{"formula": "Sr3Ag2Au9", "sg": "Immm", "xc": "DFT (r2SCAN)", "mean interband ε2 from 800 to 2500 nm": 40}